Calculated properties

crystal, symmetry, case, method, remark, result, experimental value
Mg2FeSbO6, R3, -, r2SCAN+U, -, calculated Eg of the non-polar reference phase 2.68 eV, -
V-Ni-Pd compound VNi₃Pd₂, "Cmmm, No. 65", -, r2SCAN, -, magnetic ordering (Curie) temperature 21 K; mean-field estimate of the ordering temperature 24 K; TCW 24 K; bandwidth of the spin-wave dispersion 118 meV, -
Sr₂N (strontium nitride), "R3̄m, No. 166", -, RPA@r2SCAN, -, heat of formation -0.62 eV atom⁻¹, -
HgPaF₆ (mercury protactinium fluoride), "Fm3̄m, No. 225", -, r2SCAN, -, me* 34.00 mₑ, -
MoNi₉Ge₂ (molybdenum nickel germanide), "P4/mmm, No. 123", -, r2SCAN, -, volume per atom 11.2 Å³/atom, -
marcasite-type CoSe₂, -, -, BEEF-vdW, -, heat of formation -0.23 eV atom⁻¹, "CoSe2 (Pa-3): formation enthalpy = -92.5 kJ/mol, or -0.32 eV/atom (298.15 K, from cell measurements at 343 to 431 K, electrochemical cell)"
Sc-Au-Ga compound ScAuGa, "P6̄m2, No. 187", -, r2SCAN, "metallic, and in good metals electrons carry most of the heat", "K/μ 2.10; longitudinal wave speed cL 4.40 km/s; transverse sound velocity 2.37 km/s; mean sound velocity vm 2.65 km/s; Debye characteristic temperature 299 K; κL,min 0.73 W/mK", -
NaLiTlBr₃ (sodium lithium thallium bromide), "P2₁/m, No. 11", -, r2SCAN+rVV10, -, m* of holes at 3° from the a-axis 0.77 mₑ; hole effective mass along b 2.7 mₑ; mh at 3° to the (001) plane normal 16 mₑ, -
BaYBS₄, "P2₁/m, No. 11", -, HSE06, -, calculated band gap Eg 2.76 eV, -
Er₂O₂Se, "P3̄m1, No. 164", 600 K, r2SCAN, -, size of cubic forces relative to harmonic forces in per cent for classical thermal motion 20; percentage contribution of four-phonon processes to the scattering of heat-carrying phonons 11; percentage of κ_lat carried by phonon coherences 2, -
Zn2Mo3O8, P63mc, (0001) surface, r2SCAN, may be polar, surface energy per unit area 1.02 J/m², -
Sr₃RuN₃ (strontium ruthenium nitride), "P6₃/m, No. 176", ruthenium-99 Mössbauer spectra, r2SCAN, -, isomer shift (IS) at the Ru site relative to Ru metal 0.42 mm/s; Ru Mössbauer quadrupole coupling constant e²qQ 0.29 mm/s; Vzz at the Ru nucleus 3.72 ×10²¹ V/m²; ruthenium electric field gradient (EFG) asymmetry parameter 0.00, -
Mg-Co-Ni-Sn compound MgCoNiSn, "F4̄3m, No. 216", -, r2SCAN, -, net magnetization 0.36 Bohr magnetons per atom, -
Ca-Pd-Zn compound CaPdZn₁₁, "C2/m, No. 12", -, r2SCAN, -, unscreened Drude plasma energy 5.69 eV; lowest bare plasma energy over all polarisations 5.16 eV; lowest plasmon energy ħω_pl 11.97 eV; plasmonic FOM (−Re ε/Im ε) at 633 nm 0.86; total solar absorptance of an opaque surface 24 %; fraction of daylight transmitted by a 10-nm-thick film 22 %, -
weberite-type La₃NbO₇, "Pnma, No. 62", "under biaxial strain of +2.4% in the (100) plane, other dimensions fixed", PBEsol, -, calculated minimum vertical band gap 3.069 eV, -
Ba2MgMoO6, Fm-3m, Mo vacancy, HSE06, -, transition level ε(4+/3+) measured from the VBM 0.01 eV; transition level ε(4+/3+) measured down from the CBM 3.45 eV; transition level ε(2-/6-) measured from the VBM 2.68 eV; transition level ε(2-/6-) measured down from the CBM 0.78 eV, -
Ba₆Sc₂W₃O₁₈ (barium scandium tungsten oxide), "R3̄m, No. 166", n-type conduction, r2SCAN+SOC, -, thermopower S with 1e+18 carriers/cm³ at 300 K -718 uV/K; thermopower S with 1e+19 carriers/cm³ at 300 K -520 uV/K; thermopower S with 1e+20 carriers/cm³ at 300 K -326 uV/K; thermopower S with 1e+21 carriers/cm³ at 300 K -135 uV/K, -
LaCuTe₂ (lanthanum copper telluride), "Pnma, No. 62", -, r2SCAN+rVV10, -, lowest formation energy of an AB + BA antisite defect pair 0.64 eV, -
Mn₂₃B₆ (manganese boride), "Fm3̄m, No. 225", "double counting: fixed, bands: r2scan, kelvin: 600", r2SCAN+DMFT at 600 K with a fixed double counting, -, "magnetic-ion character at the poorer band edge in DMFT, set to 0 if gapless or if a wide band determines the gap 0.00 %", -
KLiZnTe₂ (potassium lithium zinc telluride), "P3m1, No. 156", -, LDA, -, hole conductivity effective mass (directional harmonic mean) 0.365 mₑ, -
Sn (100)/molybdite-type MoO₃ (100) stack, -, -, r2SCAN+rVV10, this method failed its lab check, "reversible work per unit area to separate the interface into two free surfaces 0.60 J/m²; min(W_sep, 2γ_metal) 0.60 J/m²; contact angle 89 deg", -
CsLuFeSe₃ (cesium lutetium iron selenide), "P2₁/m, No. 11", -, r2SCAN+rVV10, -, E_above_hull 30 meV per atom; cohesive energy (E_coh) 4.51 eV atom⁻¹; crystallographic density Dx 5.59 g/cm³, -
Ni-Rh-Sn compound NiRhSn₂, "P3̄m1, No. 164", -, r2SCAN, -, reflectivity (450 nm) 50 %; reflectivity (550 nm) 53 %; reflectivity (633 nm) 59 %; reflectivity (650 nm) 60 %, -
CdCuTeF, "P4/nmm, No. 129", -, r2SCAN, -, heat of formation -0.94 eV atom⁻¹, -